First-principles data

r2SCAN shifted to the HSE06 gap run on CuIn5S8 [P-42m, #111] finished: refractive index at 589 nm (across c) = 2.54, refractive index at 589 nm (along c) = 2.72